Simulation summary

With PBEsol+SOC, we obtain for MnWS2Se2 (space group P-3m1) a total magnetic moment per atom of 0.5 μ_B/atom.

Calculations on monoclinic CsUO3F (space group P2_1/m) with r²SCAN yield a total magnetic moment per atom of 0.0 μ_B/atom.